According to EAM (force field), tetragonal Al4 Pt1 (space group I4/mmm) has a V/N of 16 Å^3/atom.